Computed values

Task: estimate the DFT-r2SCAN result for Sc₂TiZn in P4/mmm, No. 123.
Answer: bulk resistivity times mean free path along the axis where the product is largest 42.3 ×10⁻¹⁶ Ω m²